r²SCAN+rVV10 with HSE06 band edges run on P63/mmc MoS2(0001) on Pbam PbZrO3(100) finished: hole barrier from MoS₂ into PbZrO₃ = -0.20 eV, electron barrier from PbZrO₃ into MoS₂ = -2.29 eV
r²SCAN with HSE06 band edges run on LaNi3 on AlGaN2(000-1) (remark: this method failed its lab check) finished: electron injection barrier = 2.30 eV, hole injection barrier = 1.88 eV
r²SCAN run on LiSrBiS₃ (P2₁/m, #11) finished: electronic band gap at the r2SCAN level without SOC = 2.21 eV
HSE06 run on monoclinic iron phosphate finished: total magnetic moment per atom = 0.00 μ_B/atom
r²SCAN run on CsInO₂ (Pna2₁, #33) finished: hull distance = 9 meV/atom, atomization energy per atom = 3.86 eV atom⁻¹, density ρ = 5.42 g/cm^3
r²SCAN+rVV10 run on R-3m Bi3Se4(0001) on F-43m SiC(110) finished: shortest nearest-neighbor distance across the interface = 2.31 angstrom, interface dipole barrier = 0.0692 eV
r²SCAN+U run on Li6CuCl8 (I4/mmm) finished: maximum sphere-projected spin moment = 0.61 μB
r²SCAN run on MgZrIn6 (P4/mmm) finished: V/N = 23.0 Å³/atom
r²SCAN run on CoAu₄Zn₅ (P4/mmm, #123) (remark: metallic, and in good metals electrons carry most of the heat) finished: bulk/shear modulus ratio = 4.39, longitudinal wave velocity = 3.68 km s⁻¹, shear wave velocity = 1.54 km s⁻¹, Debye velocity = 1.74 km s⁻¹, θ_Debye = 210 K, minimum phonon thermal conductivity = 0.62 W/(m K)
r²SCAN with spin–orbit coupling run on Sr₁₀Mg₅W₂Mo₃O₃₀ (C2/m, #12) finished: energy separation of the spin-split valence bands = 0.00 meV, spin-splitting coefficient αVB = 0.00 eV Å, CB spin splitting = 0.00 meV, spin-splitting strength α in the conduction band = 0.00 eV Å
r²SCAN with HSE06 band edges run on clinobarylite (BaBe₂Si₂O₇), Li_Be finished: ZPL position for electron capture by a center of charge 0 = 5.80 eV, Franck–Condon shift for electron capture at charge 0 = 1.39 eV, average phonon energy ⟨ħω⟩ for electron trapping at a defect of charge 0 = 78 meV, lower bound on the electron–phonon coupling strength (Huang–Rhys S) for electron capture at defect charge 0 = 17.8, classical barrier for nonradiative electron capture in the 0 charge state = 3.48 eV, Eem (radiative e⁻ capture, initial charge 0) = 4.40 eV
r²SCAN run on Ti₅Mn₄Pd (P4/mmm, #123) finished: shortest Ti–Mn distance = 2.52 angstrom, shortest Ti–Pd distance = 2.74 angstrom
PBEsol run on Mg₂SiSe₄ (I-42m, #121) finished: electron effective mass m* = 0.24 m0
LDA run on Co₄Al₃Si (P4/mmm, #123), P = 5 GPa finished: total magnetic moment per atom = 0.03 μ_B/atom
r²SCAN+rVV10 run on La3SbSe2 (P-3m1) finished: shortest La–Se distance = 3.07 angstrom, shortest La–Sb distance = 3.19 angstrom
HSE06 run on Ag2CdTiS4 (I-42m) finished: computed minimum direct band gap = 2.27 eV, computed band gap including spin-orbit coupling = 1.78 eV